Computed values

With DFT-PBEsol, we obtain for Cd2SeTe [P-6m2] a unit cell volume of 100.2 Å³ and a number of atoms in the cell of 4.
Calculations on FrKNaP [P-3m1] with PET-MAD-S 1.6 (machine-learned potential) yield a unit cell volume of 326.0 Å³ and a number of atoms in the cell of 8.